Simulation summary

Rb2MnFe(CN)6 [R-3m] was studied in DFT-r2SCAN, where its conduction-band effective mass equals 7.70 m₀.
CaMnCl6 (calcium manganese chloride) [No. 5] was studied in r2SCAN+rVV10, where its conduction-band effective mass equals 1.66 m₀.
Within GLLB-SC, Mg2Hg3SeSTe3 [C2221] is found to have a conduction-band effective mass of 0.10 m₀.
CdLiAsS4 [No. 82] was studied in r2SCAN+rVV10, where its conduction-band effective mass equals 1.30 m₀.